First-principles data

When Al$_2$BSb$_3$ [P3m1, no. 156] is calculated with BLYP, the volume of the conventional unit cell (Z = 1) is 169.3 Å³.